DFT results

Formula & Symmetry & Method & Magnetic moment [μB/atom] \\
\hline
YbZn3O4 & Cmmm & r2SCAN meta-GGA & 0.0 \\